{"formula": "Cu2HgSnTe4", "sg": "I-42m", "case": "+1.5% biaxial strain in the (001) plane", "xc": "PET-MAD-S 1.6 (machine-learned potential)", "lowest optical phonon at the zone centre (negative if imaginary) [cm⁻¹]": 40.89}
{"formula": "CuSi2P3", "sg": "Imm2", "case": "under 3 GPa pressure", "xc": "GGA-PBEsol", "lowest optical phonon at the zone centre (negative if imaginary) [cm⁻¹]": 74.94, "mean lattice thermal conductivity at 300 K [W/(m K)]": 27.09, "mean lattice thermal conductivity at 300 K with a single isotope of each element [W/(m K)]": 27.54}
{"formula": "alpha-B", "sg": "R-3m", "measured": "B (phase not stated): thermal conductivity 27 W/(m K) (crystalline), thermal conductivity 28.6 W/(m K) (polycrystal, 293 K); B (rhombic): thermal conductivity 27.4 W/(m K) (298 K)", "xc": "r2SCAN meta-GGA", "lowest optical phonon at the zone centre (negative if imaginary) [cm⁻¹]": 487.0, "mean lattice thermal conductivity at 300 K [W/(m K)]": 117.6, "lattice thermal conductivity across the c axis at 300 K [W/(m K)]": 89.61, "lattice thermal conductivity along the c axis at 300 K [W/(m K)]": 173.6, "mean lattice thermal conductivity at 300 K with a single isotope of each element [W/(m K)]": 137.2}
{"formula": "RbH2I", "sg": "Pmmn", "case": "in the CsH2I lattice", "xc": "r2SCAN meta-GGA", "lowest optical phonon at the zone centre (negative if imaginary) [cm⁻¹]": -152.3, "mean electronic relative permittivity": 2.449, "long-wavelength refractive index (mean over directions)": 1.565}
{"formula": "TlAsTe2", "sg": "R3m", "xc": "PET-OMAD-S (machine-learned potential)", "lowest optical phonon at the zone centre (negative if imaginary) [cm⁻¹]": 48.66, "mean lattice thermal conductivity at 300 K [W/(m K)]": 0.759, "lattice thermal conductivity across the c axis at 300 K [W/(m K)]": 0.764, "lattice thermal conductivity along the c axis at 300 K [W/(m K)]": 0.749, "mean lattice thermal conductivity at 300 K with a single isotope of each element [W/(m K)]": 0.759}
{"formula": "SrRaSe2", "sg": "R-3m", "xc": "SOGGA", "lowest optical phonon at the zone centre (negative if imaginary) [cm⁻¹]": 72.68}
{"formula": "La2PtAl3", "sg": "R-3m", "case": "at 0.5 GPa", "xc": "HSE06 hybrid DFT", "lowest optical phonon at the zone centre (negative if imaginary) [cm⁻¹]": 82.11}
{"formula": "ordered Ga0.5Al0.5O", "sg": "R-3m", "case": "uniaxial [1-100] strain of +2.4%, laterally clamped", "xc": "r2SCAN meta-GGA", "lowest optical phonon at the zone centre (negative if imaginary) [cm⁻¹]": 116.1}
{"formula": "Ba2PdCu", "sg": "R3m", "xc": "GGA-PBEsol", "lowest optical phonon at the zone centre (negative if imaginary) [cm⁻¹]": 51.84, "resistivity from phonons at 300 K (in the basal plane) [μΩ cm]": 36.19, "resistivity from phonons at 300 K (along c) [μΩ cm]": 39.96, "electron-phonon coupling constant λ": 0.358, "electrons' mean free path at 300 K [nm]": 5.511}
{"formula": "PbTiSr2O6", "sg": "C2/m", "xc": "MACE-MPA-0 (machine-learned potential)", "lowest optical phonon at the zone centre (negative if imaginary) [cm⁻¹]": 73.32}
{"formula": "GaCuSr2", "sg": "R3m", "xc": "MACE-MPA-0 (machine-learned potential)", "lowest optical phonon at the zone centre (negative if imaginary) [cm⁻¹]": 74.45}
{"formula": "In5As4Sb", "sg": "I-4m2", "case": "+2.4% uniaxial strain along [001], other dimensions held", "xc": "GGA-PBEsol", "lowest optical phonon at the zone centre (negative if imaginary) [cm⁻¹]": 35.94}
{"formula": "SrPdP", "sg": "P63/mmc", "xc": "MACE-MPA-0 (machine-learned potential)", "lowest optical phonon at the zone centre (negative if imaginary) [cm⁻¹]": 66.07}
{"formula": "TlRbLa2O4", "sg": "P-6m2", "xc": "GGA-PBEsol", "lowest optical phonon at the zone centre (negative if imaginary) [cm⁻¹]": 33.26}
{"formula": "MgZn3SeSTe2", "sg": "Pm", "xc": "GGA-PBEsol", "lowest optical phonon at the zone centre (negative if imaginary) [cm⁻¹]": 41.55}
{"formula": "ordered Rb2Se0.5Te0.5", "sg": "R-3m", "case": "(11-20) plane strained biaxially by -3.6%, remaining dimensions unchanged", "xc": "GGA-PBEsol", "lowest optical phonon at the zone centre (negative if imaginary) [cm⁻¹]": 32.35, "mean electronic relative permittivity": 3.529, "long-wavelength refractive index (mean over directions)": 1.879}
{"formula": "PbB2Se4", "sg": "I422", "xc": "GGA-PBEsol", "lowest optical phonon at the zone centre (negative if imaginary) [cm⁻¹]": 25.04, "mean lattice thermal conductivity at 300 K [W/(m K)]": 2.869, "lattice thermal conductivity across the c axis at 300 K [W/(m K)]": 0.992, "lattice thermal conductivity along the c axis at 300 K [W/(m K)]": 6.623, "mean lattice thermal conductivity at 300 K with a single isotope of each element [W/(m K)]": 3.075}
{"formula": "Hf2BiNaO6", "sg": "Imm2", "case": "+1% strain applied along the [001] axis", "xc": "r2SCAN meta-GGA", "lowest optical phonon at the zone centre (negative if imaginary) [cm⁻¹]": 29.64}
{"formula": "ordered Hf0.5Ti0.5O2", "sg": "I41md", "xc": "GGA-PBEsol", "lowest optical phonon at the zone centre (negative if imaginary) [cm⁻¹]": 63.81}
{"formula": "Pd3CuNi2In6", "sg": "R-3", "xc": "GGA-PBEsol", "lowest optical phonon at the zone centre (negative if imaginary) [cm⁻¹]": 46.65}
{"formula": "Sn2GaCuBa", "sg": "I4mm", "xc": "GGA-PBEsol", "lowest optical phonon at the zone centre (negative if imaginary) [cm⁻¹]": 75.93, "resistivity from phonons at 300 K (in the basal plane) [μΩ cm]": 12.57, "resistivity from phonons at 300 K (along c) [μΩ cm]": 29.67, "electron-phonon coupling constant λ": 0.348, "electrons' mean free path at 300 K [nm]": 10.97}
{"formula": "TaLaO4", "sg": "P2/c", "xc": "r2SCAN meta-GGA", "lowest optical phonon at the zone centre (negative if imaginary) [cm⁻¹]": 101.7, "mean lattice thermal conductivity at 300 K [W/(m K)]": 6.111, "mean lattice thermal conductivity at 300 K with a single isotope of each element [W/(m K)]": 6.113}
{"formula": "WMg3P3", "sg": "Cmcm", "xc": "GGA-PBEsol", "lowest optical phonon at the zone centre (negative if imaginary) [cm⁻¹]": -32.78}
{"formula": "zircon-type ScVO4", "sg": "I41/amd", "xc": "r2SCAN+D3(BJ)-ATM", "lowest optical phonon at the zone centre (negative if imaginary) [cm⁻¹]": 99.51, "mean electronic relative permittivity": 4.671, "long-wavelength refractive index (mean over directions)": 2.161, "birefringence (extraordinary less ordinary index)": 0.186}